Calculated properties

La$_2$InN in Cmcm, No. 63
functional: r²SCAN
net moment: 0.00 μB per formula unit

Ca$_{10}$(PO$_4$)$_6$S in P-3, No. 147
functional: r²SCAN
net moment: 0.00 μB per formula unit

La$_2$RuAlO$_6$ in Fm-3m, No. 225
functional: HSE06
remark: another spin order may be lower
net moment: 1.0 μB per formula unit

Sr$_3$Ga in P6$_3$/m, No. 176
functional: r²SCAN
net moment: 0.00 μB per formula unit

Ti$_5$NbZn$_6$ in Immm, No. 71
functional: HSE06
remark: doubtful; other calculations of this phase find no net moment
net moment: 4.05 μB per formula unit

B$_5$As$_4$P in I-4, No. 82
functional: r²SCAN
net moment: 0.00 μB per formula unit

La$_2$Si in C2/m, No. 12
functional: r²SCAN
net moment: 0.00 μB per formula unit

Al5GeO2N5 in P63mc
functional: r²SCAN
net moment: 0.00 μB per formula unit

PbSe in I4$_1$/a, No. 88
functional: r²SCAN+rVV10
net moment: 0.00 μB per formula unit

AgMgBeAlTe$_4$ in P3m1, No. 156
functional: r²SCAN+rVV10
net moment: 0.00 μB per formula unit

Mg$_3$HfNi$_4$ in P4/mmm, No. 123
functional: r²SCAN
net moment: 0.00 μB per formula unit

Ba2NiWO6 in Fm-3m
functional: revPBE+D3
remark: in its own antiferromagnetic order
net moment: 0.00 μB per formula unit

IrNi$_6$Ag in P4/mmm, No. 123
functional: HSE06
remark: another spin order may be lower
net moment: 6.49 μB per formula unit

Ga$_2$S$_3$ in Cmc2$_1$, No. 36
functional: r²SCAN+rVV10
net moment: 0.00 μB per formula unit

Cs$_2$LiAlH$_6$ in P-3m1, No. 164
functional: r²SCAN
net moment: 0.00 μB per formula unit

NaBa$_3$RuO$_6$ in R-3c, No. 167
functional: r²SCAN
net moment: 0.00 μB per formula unit

Mn9Fe11Ge12 in C2/m
functional: r²SCAN
net moment: 21.23 μB per formula unit

Sn$_7$Ge$_{15}$IrO$_{44}$(PO$_4$) in P1, No. 1
functional: r²SCANh
net moment: 0.00 μB per formula unit

Ag$_3$Fe(AsO$_4$)$_2$ in C2/m, No. 12
functional: r²SCAN+U
net moment: 0.00 μB per formula unit

CuCo$_2$Cr$_6$Se$_{12}$ in C2/m, No. 12
functional: r²SCAN
net moment: 0.00 μB per formula unit

Na$_{14}$Cu$_7$Ti$_5$Sn$_2$O$_{28}$ in C2/m, No. 12
functional: r²SCAN+U
remark: the magnetic order is undecided
net moment: 7.00 μB per formula unit

Ni$_8$Mn$_4$OS$_{11}$ in P6$_3$mc, No. 186
functional: r²SCAN
net moment: 0.00 μB per formula unit

trigonal VWS3Se in P3m1, no. 156
functional: MS2
remark: another spin order may be lower
net moment: 0.93 μB per formula unit

Na3Ce2HfS6 in C2/m
functional: r²SCAN
net moment: 0.00 μB per formula unit